Al6Se5S (space group Cm) by PET-OMat-S+D3(BJ) (machine-learned potential) -> cell volume V 575.7 Å³, number of formula units Z 2
Nb2In2C (space group P63/mmc) by r2SCAN -> cell volume V 177.7 Å³, number of atoms in the cell 10
BaTiAs2O8 (space group P-3, no. 147) by PBEsol -> cell volume V 171.6 Å³, number of atoms in the cell 12
H2SO4 (space group P212121, no. 19) by r2SCAN+D3(BJ) -> cell volume V 277.7 Å³, number of formula units Z 4
ScZr3Si4 (space group Imm2, no. 44) by WC -> cell volume V (16 atoms) 278.8 Å³
Ni2SnO4 (space group Fd-3m, no. 227) by r2SCAN+U -> cell volume V 625.0 Å³, number of formula units Z 8, volume per atom 11.16 Å³
cubic ZrAl3 by PET-OMAD-S (machine-learned potential) -> cell volume V 67.52 Å³, number of formula units Z 1
Ta2Ti3C2N3 (space group P-6m2, no. 187) by PBEsol -> cell volume V 103.3 Å³, number of atoms in the cell 10, volume per atom 10.33 Å³
Re2NiIr2 (space group I4/mmm, no. 139) by r2SCAN -> cell volume V 138.1 Å³, number of formula units Z 2
TiPdNiSi (space group F-43m, no. 216) by r2SCAN+rVV10 -> cell volume V (Z = 4) 210.8 Å³, volume per atom 13.17 Å³
3C-GaP by PBEsol -> cell volume V 160.6 Å³, number of formula units Z 4
SnGe3 (space group P-4m2) by WC -> cell volume V 102.9 Å³, number of atoms in the cell 4, volume per atom 25.72 Å³
Co3Rh2PtNi2 (space group Cm, no. 8) by PBEsol -> cell volume V 191.7 Å³, number of atoms in the cell 16
VTaNbC3 (space group Imm2, no. 44) by PBEsol -> cell volume V 123.9 Å³, number of formula units Z 2
La2MgPtO6 (space group P21/c) by r2SCAN -> cell volume V (Z = 2) 249.6 Å³, volume per atom 12.48 Å³
BeMg4SSe4 (space group R3m, no. 160) by HSE06 -> cell volume V (hexagonal axes) 711.1 Å³, number of atoms in the cell 30
YbI2 (space group Pnnm) by MACE-MPA-0 (machine-learned potential) -> cell volume V (Z = 2) 247.9 Å³
BaW2Se6 (space group C2/m) by HISS+SOC -> cell volume V 510.4 Å³, number of formula units Z 2
CeMoO4Cl (space group Pc, no. 7) by rev-vdW-DF2 -> cell volume V (Z = 4) 428.7 Å³
Te4O9 (space group R-3, no. 148) by r2SCAN+rVV10 -> cell volume V (hexagonal axes, Z = 6) 1090 Å³
Ba3SrTaNbO9 (space group P3m1, no. 156) by r2SCAN -> cell volume V 234.0 Å³, number of formula units Z 1
heazlewoodite (Ni3S2) by PBE -> cell volume V (hexagonal axes) 203.7 Å³, number of atoms in the cell 15
MgCd5Te6 (space group C222, no. 21) by HSE06 -> cell volume V (Z = 2) 841.0 Å³
B8 AlAs by LDA -> cell volume V 70.49 Å³, number of formula units Z 2
Ni6CuZn (space group P-6m2, no. 187) by r2SCAN -> cell volume V 86.96 Å³, number of atoms in the cell 8
Sc3AlN (space group Pm-3m, no. 221) by r2SCAN -> cell volume V (5 atoms) 85.39 Å³
antiperovskite Sr3SnO (space group Pm-3m, no. 221) by optB88-vdW -> cell volume V 136.0 Å³, number of formula units Z 1
Hf8Al2Pb2N5 (space group P-3m1, no. 164) by r2SCAN -> cell volume V 276.6 Å³, number of atoms in the cell 17
AgAl2S3I (space group Cm, no. 8) by r2SCAN -> cell volume V (Z = 2) 344.8 Å³
Ni2B (space group I4/mcm, no. 140) by vdW-DF2 -> cell volume V (12 atoms) 112.7 Å³
Ru2Ti3 (space group I4/mmm, no. 139) by MACE-MPA-0 (machine-learned potential) -> cell volume V 148.5 Å³, number of formula units Z 2
Sb2S3 (space group R-3m) by revPBE+D3 -> cell volume V (hexagonal axes, Z = 3) 370.9 Å³, volume per atom 24.72 Å³